Calculations on LuF3 (space group P63/mmc) with BEEF-vdW yield a mean electron effective mass of 0.46 electron masses. Calculations on akimotoite (MgSiO3) (space group R-3) with PBEsol yield a calculated band gap of 6.02 eV. In the lab, MgSiO3 (enstatite, Pbca) shows a band gap of 8.8 eV (300 K, normal-incidence specular reflectance).